CoPTe (space group Pca21, orthorhombic) | MACE-MPA-0 (machine-learned potential) | unit cell volume: 204.0 Å³ | number of atoms in the cell: 12 | volume per atom: 17.00 Å³
SrSeO4 (space group F-43m, cubic) | DFT-PBEsol | unit cell volume: 415.4 Å³ | number of formula units Z: 4